First-principles data

Task: estimate the r2SCAN result for orthorhombic CeIrSb (space group Pnma, #62).
Answer: bulk modulus B<sub>0</sub> 114 GPa

Q: What does r²SCAN+U+rVV10 give for rhombohedral NiMn<sub>3</sub>O<sub>8</sub> (space group R-3m, #166)?
A: The bulk modulus B<sub>0</sub> is 80 GPa.

Task: estimate the r2SCAN result for tetragonal ZrTaFe<sub>2</sub> (space group P4/mmm, #123).
Answer: bulk modulus B<sub>0</sub> 171 GPa

Task: estimate the r2SCAN result for tetragonal Sr<sub>2</sub>Ni<sub>4</sub>InAs<sub>3</sub> (space group P-4m2, #115).
Answer: bulk modulus B<sub>0</sub> 96 GPa

Q: What does r2SCAN give for cubic MgTi<sub>3</sub>C (space group Pm-3m, #221)?
A: The bulk modulus B<sub>0</sub> is 140 GPa.

Task: estimate the MACE-MPA-0 (machine-learned potential) result for tetragonal Ni<sub>7</sub>Pd<sub>9</sub> (space group I4/mmm, #139).
Answer: bulk modulus B<sub>0</sub> 168 GPa

Task: estimate the r²SCAN+rVV10 result for orthorhombic Nb<sub>2</sub>VS<sub>4</sub> (space group Pbcm, #57).
Answer: bulk modulus B<sub>0</sub> 107 GPa

Task: estimate the HSE06 result for A15 Mo<sub>3</sub>Si (space group Pm-3n, #223).
Answer: bulk modulus B<sub>0</sub> 282 GPa